* FeScTeO6 in #102, for T = 300 K: r2SCAN+U κ_lat (a axis) 14 W m-1 K-1, LTC along the b-axis 14 W m-1 K-1, κ_lat (c axis) 15 W m-1 K-1
* Li2Sn(OH)6·2H2O in #14, for T = 300 K: r2SCAN+rVV10 κ_lat (a axis) 7.7 W m-1 K-1, κ_lat (c axis) 7.1 W m-1 K-1
* Na4ScSbO6 in #5, for T = 600 K: r²SCAN lattice thermal conductivity 2.5 W m-1 K-1, lattice thermal conductivity without isotope scattering 2.5 W m-1 K-1, lattice thermal conductivity κL for 100 nm grains 2.1 W m-1 K-1, lattice thermal diffusivity 0.77 mm²/s, isochoric volumetric heat capacity 3.29 MJ/(m³ K), anharmonic phonon linewidth as a percentage of phonon frequency (weighted by heat capacity) 4.8
* La4MnSi3O13 in #173, for T = 300 K: r2SCAN+U κ_lat (a axis) 1.8 W m-1 K-1, LTC along the b-axis 1.8 W m-1 K-1, κ_lat (c axis) 2.0 W m-1 K-1
* Fe4O3F5 in #63, for T = 600 K: r2SCAN+U lattice thermal conductivity 3.6 W m-1 K-1, lattice thermal conductivity without isotope scattering 3.6 W m-1 K-1, lattice thermal conductivity κL for 100 nm grains 3.3 W m-1 K-1, lattice thermal diffusivity 1.0 mm²/s, isochoric volumetric heat capacity 3.48 MJ/(m³ K), anharmonic phonon linewidth as a percentage of phonon frequency (weighted by heat capacity) 5.5
* Ba6Te5S in #12, for T = 600 K: r2SCAN+rVV10 lattice thermal conductivity 1.6 W m-1 K-1, lattice thermal conductivity without isotope scattering 1.6 W m-1 K-1, lattice thermal conductivity κL for 100 nm grains 1.3 W m-1 K-1, lattice thermal diffusivity 1.6 mm²/s, isochoric volumetric heat capacity 1.00 MJ/(m³ K), anharmonic phonon linewidth as a percentage of phonon frequency (weighted by heat capacity) 4.5
* Ca3HfZr2N6 in #12, for T = 600 K: r²SCAN κ_lat (a axis) 3.6 W m-1 K-1, LTC along the b-axis 5.1 W m-1 K-1, κ_lat (c axis) 3.5 W m-1 K-1
* Ge4SeS3 in P-1, at 600 K: r2SCAN+rVV10 κ_lat (a axis) 2.5 W m-1 K-1, LTC along the b-axis 2.4 W m-1 K-1, κ_lat (c axis) 1.0 W m-1 K-1
* La3CuSnS7 in P63, at 600 K: r²SCAN κ_lat (a axis) 0.97 W m-1 K-1, LTC along the b-axis 0.97 W m-1 K-1, κ_lat (c axis) 1.1 W m-1 K-1
* Al5As3Se3 in #25, for T = 600 K: r²SCAN lattice thermal conductivity 7.1 W m-1 K-1, lattice thermal conductivity without isotope scattering 7.3 W m-1 K-1, lattice thermal conductivity κL for 100 nm grains 4.5 W m-1 K-1, lattice thermal diffusivity 4.3 mm²/s, isochoric volumetric heat capacity 1.67 MJ/(m³ K), anharmonic phonon linewidth as a percentage of phonon frequency (weighted by heat capacity) 1.2
* scheelite-type NaTcO4, for T = 300 K: r²SCAN κ_lat (a axis) 0.93 W m-1 K-1, LTC along the b-axis 0.93 W m-1 K-1, κ_lat (c axis) 0.82 W m-1 K-1
* Cu2WSe4 in I-42m, at 600 K: r2SCAN+rVV10 κ_lat (a axis) 2.8 W m-1 K-1, LTC along the b-axis 2.8 W m-1 K-1, κ_lat (c axis) 0.64 W m-1 K-1
* Ge(PO4)F in #62, for T = 600 K: r²SCAN κ_lat (a axis) 4.4 W m-1 K-1, LTC along the b-axis 5.8 W m-1 K-1, κ_lat (c axis) 2.8 W m-1 K-1
* Sr2ZnN2 in I4/mmm, at 300 K: r²SCAN κ_lat (a axis) 6.7 W m-1 K-1, LTC along the b-axis 6.7 W m-1 K-1, κ_lat (c axis) 8.2 W m-1 K-1
* 6H-SiC in P63mc, at 300 K: r²SCAN lattice thermal conductivity 370 W m-1 K-1, lattice thermal conductivity without isotope scattering 420 W m-1 K-1, lattice thermal conductivity κL for 100 nm grains 86 W m-1 K-1, lattice thermal diffusivity 170 mm²/s, isochoric volumetric heat capacity 2.14 MJ/(m³ K), anharmonic phonon linewidth as a percentage of phonon frequency (weighted by heat capacity) 0.13; vs measured: thermal conductivity 4.9 W/(cm K) (6H, 298 K)
* NiGaO3 in #2, for T = 300 K: r2SCAN+U κ_lat (a axis) 14 W m-1 K-1, LTC along the b-axis 14 W m-1 K-1, κ_lat (c axis) 15 W m-1 K-1
* ZnSnF6 in #148, for T = 600 K: r²SCAN lattice thermal conductivity 2.6 W m-1 K-1, lattice thermal conductivity without isotope scattering 2.6 W m-1 K-1, lattice thermal conductivity κL for 100 nm grains 2.4 W m-1 K-1, lattice thermal diffusivity 0.89 mm²/s, isochoric volumetric heat capacity 2.97 MJ/(m³ K), anharmonic phonon linewidth as a percentage of phonon frequency (weighted by heat capacity) 7.5
* RuAsP in #31, for T = 300 K: r²SCAN κ_lat (a axis) 34 W m-1 K-1, LTC along the b-axis 30 W m-1 K-1, κ_lat (c axis) 33 W m-1 K-1
* TiFeIrGa in #216, for T = 300 K: r²SCAN lattice thermal conductivity 16 W m-1 K-1, lattice thermal conductivity without isotope scattering 16 W m-1 K-1, lattice thermal conductivity κL for 100 nm grains 9.7 W m-1 K-1, lattice thermal diffusivity 5.6 mm²/s, isochoric volumetric heat capacity 2.86 MJ/(m³ K), anharmonic phonon linewidth as a percentage of phonon frequency (weighted by heat capacity) 0.37
* Ti2Ni2GeSb in I-42d, at 600 K: r²SCAN (remark: metallic, and in good metals electrons carry most of the heat; the lattice part leaves out scattering by electrons, so may be too high) κ_lat (a axis) 4.8 W m-1 K-1, LTC along the b-axis 4.8 W m-1 K-1, κ_lat (c axis) 4.7 W m-1 K-1
* Ti3O in #149, for T = 300 K: r²SCAN (remark: metallic, and in good metals electrons carry most of the heat; the lattice part leaves out scattering by electrons, so may be too high) lattice thermal conductivity 15 W m-1 K-1, lattice thermal conductivity without isotope scattering 16 W m-1 K-1, lattice thermal conductivity κL for 100 nm grains 9.5 W m-1 K-1, lattice thermal diffusivity 5.9 mm²/s, isochoric volumetric heat capacity 2.58 MJ/(m³ K), anharmonic phonon linewidth as a percentage of phonon frequency (weighted by heat capacity) 0.47; vs measured: Ti3O (phase not stated): thermal conductivity 2.92 W/(m K) (300 to 1100 K)
* SrLaMgRuO6 in #7, for T = 300 K: r²SCAN lattice thermal conductivity 3.5 W m-1 K-1, lattice thermal conductivity without isotope scattering 3.5 W m-1 K-1, lattice thermal conductivity κL for 100 nm grains 2.3 W m-1 K-1, lattice thermal diffusivity 1.3 mm²/s, isochoric volumetric heat capacity 2.68 MJ/(m³ K), anharmonic phonon linewidth as a percentage of phonon frequency (weighted by heat capacity) 2.6
* Zn2PdO4 in #91, for T = 300 K: r²SCAN lattice thermal conductivity 19 W m-1 K-1, lattice thermal conductivity without isotope scattering 19 W m-1 K-1, lattice thermal conductivity κL for 100 nm grains 6.3 W m-1 K-1, lattice thermal diffusivity 6.3 mm²/s, isochoric volumetric heat capacity 2.92 MJ/(m³ K), anharmonic phonon linewidth as a percentage of phonon frequency (weighted by heat capacity) 1.4
* Sc2Te3 in #71, for T = 600 K: r2SCAN+rVV10 κ_lat (a axis) 3.1 W m-1 K-1, LTC along the b-axis 3.0 W m-1 K-1, κ_lat (c axis) 1.4 W m-1 K-1